First-principles data

Within rev-vdW-DF2, Re$_{4}$S$_{3}$Se$_{5}$ in #156 is found to have a unit-cell volume of 228.5 Å³ and a number of atoms in the cell of 12.
CO$_{2}$ phase V was studied in r2SCAN meta-GGA, where its volume of the conventional unit cell (Z = 4) equals 91.38 Å³ and its volume per atom equals 7.615 Å³.